{"formula": "In12Ga11Ge2P23", "sg": "Pmm2", "xc": "r2SCANh", "total magnetic moment per atom [μB per atom]": 0.00}
{"formula": "Zr3TiSn2", "sg": "Ibam", "xc": "r2SCAN", "total magnetic moment per atom [μB per atom]": 0.00}
{"formula": "fluorite PuO2", "xc": "r2SCAN", "total magnetic moment per atom [μB per atom]": 0.00}
{"formula": "Rb2TcF6", "sg": "P-3m1", "xc": "r2SCAN", "total magnetic moment per atom [μB per atom]": 0.00}
{"formula": "Fe2Pt3Pd2", "sg": "C2/m", "case": "120° magnetic spiral", "xc": "LDA", "total magnetic moment per atom [μB per atom]": 0.00}
{"formula": "NbMnCo", "sg": "Cmcm", "xc": "r2SCAN", "total magnetic moment per atom [μB per atom]": 1.15}
{"formula": "Ca3Cu3Ga8", "sg": "Immm", "xc": "r2SCAN", "total magnetic moment per atom [μB per atom]": 0.00}
{"formula": "CsCaMnCl5", "sg": "C2/c", "xc": "r2SCAN+U+rVV10", "total magnetic moment per atom [μB per atom]": 0.62}
{"formula": "WFeB4", "sg": "P-6m2", "xc": "r2SCAN", "total magnetic moment per atom [μB per atom]": 0.00}
{"formula": "TaMo2", "sg": "I4/mmm", "xc": "r2SCAN", "total magnetic moment per atom [μB per atom]": 0.00}
{"formula": "Pt12Ni2Ru", "sg": "I4/m", "xc": "PBEsol", "total magnetic moment per atom [μB per atom]": 0.17}
{"formula": "Bi2(SeO3)2(SeO4)", "sg": "C2/c", "xc": "r2SCAN", "total magnetic moment per atom [μB per atom]": 0.00}
{"formula": "KCrSeTe", "sg": "R3m", "case": "(11-20) slab, film thickness 7.9 Å", "xc": "HISS", "total magnetic moment per atom [μB per atom]": 0.75}
{"formula": "Ti8Ta2Nb", "sg": "C2/m", "xc": "r2SCAN", "total magnetic moment per atom [μB per atom]": 0.14}
{"formula": "Zr2Mn3Ru", "sg": "P63/mmc", "xc": "r2SCAN", "total magnetic moment per atom [μB per atom]": 0.00}
{"formula": "Ni2RuTaO6", "sg": "R3", "xc": "AM05", "total magnetic moment per atom [μB per atom]": 0.10}